First-principles data

* Ti$_{3}$HfCu$_{2}$ in P4/mmm: PET-OMat-S (machine-learned potential) unit-cell volume 97.57 Å³, number of formula units Z 1
* Mg$_{5}$ZnS$_{3}$Se$_{3}$ in R3: OFR2 unit-cell volume (hexagonal axes) 840.7 Å³, number of formula units Z 3, volume per atom 23.35 Å³
* YNiP in P6$_{3}$/mmc: TPSS unit-cell volume (6 atoms) 100.4 Å³
* V$_{2}$SiN$_{2}$S$_{2}$ in P$\bar{6}$m2: PBEsol unit-cell volume 79.36 Å³, number of atoms in the cell 7
* Ag$_{2}$ZnTeI$_{2}$ in P3m1: r2SCAN+rVV10 unit-cell volume (6 atoms) 191.9 Å³
* La$_{2}$CrFeO$_{6}$ in P4/mmm: PBE (remark: not the ground state) unit-cell volume (10 atoms) 117.3 Å³
* BiAlO$_{3}$ in Pna2$_{1}$: r2SCAN unit-cell volume (20 atoms) 300.6 Å³
* HfTiNbGa in Cmm2: r2SCAN unit-cell volume (Z = 2) 143.1 Å³
* MgWPd$_{6}$ in P4/mmm: LAK unit-cell volume (Z = 1) 128.1 Å³, volume per atom 16.02 Å³
* Sn3Ge3Si2 in P3m1: LDA unit-cell volume 200.9 Å³, number of atoms in the cell 8
* B2 MgLu: PET-OMat-S (machine-learned potential) unit-cell volume (2 atoms) 51.76 Å³
* BaSb2S4 in Imm2: r2SCAN+rVV10 unit-cell volume (14 atoms) 377.4 Å³
* Ba2YInS5 in Cmc21: r2SCAN+rVV10 unit-cell volume (Z = 4) 954.4 Å³
* CaNiSn in P4/nmm: PET-OMat-S (machine-learned potential) unit-cell volume 136.5 Å³, number of formula units Z 2
* RbNaCeBr6 in P-31c: r2SCAN+rVV10 unit-cell volume (Z = 2) 674.8 Å³
* C$_{22}$H$_{14}$N$_{2}$ in P2$_{1}$/c: r2SCAN+D3(BJ) unit-cell volume (Z = 2) 688.2 Å³, volume per atom 9.056 Å³
* alpha-quartz SiO$_{2}$ in P3$_{1}$21: PBEsol unit-cell volume 116.1 Å³, number of atoms in the cell 9
* MgTe in R3m: HSE06 unit-cell volume (hexagonal axes, Z = 9) 607.7 Å³
* MgZr$_{2}$N in R3m: r2SCAN unit-cell volume (hexagonal axes, Z = 3) 217.9 Å³
* Al$_{6}$N$_{5}$Sb in Cm: PBEsol unit-cell volume (24 atoms) 324.4 Å³
* Ga$_{5}$P$_{3}$As$_{2}$ in R3m: PBE unit-cell volume (hexagonal axes, 30 atoms) 658.8 Å³
* CoFeN$_{2}$ in P$\bar{4}$m2: r2SCAN unit-cell volume (4 atoms) 41.00 Å³
* Ga$_{6}$AlSb$_{7}$ in Cm: PBE unit-cell volume 842.4 Å³, number of atoms in the cell 28
* B2 YCd in Pm-3m: r2SCAN unit-cell volume 52.20 Å³, number of atoms in the cell 2